Simulation summary

Bi2SeTe2 [#166] by PBE+D3(BJ) -> unit-cell volume (hexagonal axes, 15 atoms) 475.8 Å³
Rb3La3NpS8 [#166] by r²SCAN+rVV10 -> volume of the unit cell (hexagonal axes, Z = 3) 1427 Å³
La4Se3O4 [#38] by r²SCAN+D3(BJ)-ATM -> unit-cell volume 460.9 Å³, number of formula units Z 2, volume per atom 20.95 Å³
BaZnS2 [#156] by r²SCAN+rVV10 -> unit cell volume 105.5 Å³, number of atoms in the cell 4
NiAs-type NiBi [P63/mmc] by PBEsol -> unit-cell volume 75.25 Å³, number of formula units Z 2
Zn5S3SeTe [#44] by Stillinger-Weber (force field) -> volume of the unit cell (20 atoms) 445.2 Å³, volume per atom 22.26 Å³
K3V5O14 [#157] by r2SCAN -> cell volume 327.6 Å³, number of atoms in the cell 22
In2Ga2AlP5 [#21] by PET-OMat-S+D3(BJ) (machine-learned potential) -> cell volume 888.8 Å³, number of atoms in the cell 40
SnIn2Se2Te2 [#160] by LDA -> volume of the unit cell (hexagonal axes, 21 atoms) 571.4 Å³
NaSr3SbO6 [R-3c] by SevenNet-0+D3(BJ) (machine-learned potential) -> cell volume (hexagonal axes, 66 atoms) 965.7 Å³, volume per atom 14.63 Å³
vacancy-ordered double perovskite Cs2SnCl6 by PBEsol+D3(BJ) -> cell volume V (36 atoms) 1020 Å³
HgCdSeTe [#24] by PBEsol -> cell volume V 503.2 Å³, number of formula units Z 4, volume per atom 31.45 Å³
InAg2AsO4 [I-42m] by PBE -> volume of the unit cell 270.1 Å³, number of atoms in the cell 16
CsMgP [#129] by PET-OMat-S (machine-learned potential) -> cell volume V (6 atoms) 180.6 Å³
LuB [#11] by r2SCAN -> unit-cell volume (4 atoms) 66.19 Å³
Cs2K3NaO2Te [#115] by r2SCAN -> cell volume (9 atoms) 321.5 Å³
AuAg [R-3m] by WC -> unit cell volume (hexagonal axes, 6 atoms) 102.7 Å³
Ga(NO2)(NO3)4 [C2] by r²SCAN+D4 -> unit cell volume 496.8 Å³, number of formula units Z 2, volume per atom 12.42 Å³
Zr4RhCu [#65] by HISS -> volume of the unit cell (12 atoms) 231.4 Å³
BiAlS3 [#156] by PBE+D3(BJ) -> volume of the conventional unit cell (Z = 1) 118.2 Å³
NaLiCuF6 [#163] by PBEsol -> volume of the unit cell 217.5 Å³, number of formula units Z 2, volume per atom 12.09 Å³
Ga5N3As2 [#5] by PBEsol -> volume of the unit cell (20 atoms) 301.1 Å³, volume per atom 15.06 Å³
TlPVO4 [#15] by PBE+U -> cell volume 901.6 Å³, number of formula units Z 8, volume per atom 16.10 Å³
In3GaAlP5 [#160] by PBEsol -> volume of the conventional unit cell (hexagonal axes) 698.5 Å³, number of formula units Z 3, volume per atom 23.28 Å³
AgAlSe2 [#166] by r2SCAN -> volume of the conventional unit cell (hexagonal axes, Z = 3) 240.7 Å³, volume per atom 20.06 Å³
Hg2Zn3S3Se2 [#160] by Stillinger-Weber (force field) -> unit cell volume (hexagonal axes) 686.3 Å³, number of formula units Z 3
Mg2MnGa3 [#63] by PBE -> cell volume 405.4 Å³, number of formula units Z 4
B2 HfRu by PBE -> volume of the conventional unit cell 34.22 Å³, number of atoms in the cell 2, volume per atom 17.11 Å³
CrZr2AsSe4 [#156] by r²SCAN+rVV10 -> cell volume (8 atoms) 188.0 Å³, volume per atom 23.50 Å³
wurtzite CdTe [P63mc] by BLYP -> conventional cell volume (4 atoms) 151.1 Å³
NaLi2AlH6 [#146] by r2SCAN -> conventional cell volume (hexagonal axes, 30 atoms) 278.7 Å³
Cs2Al2SeS3 [Pm] by PBEsol -> conventional cell volume 273.2 Å³, number of formula units Z 1, volume per atom 34.15 Å³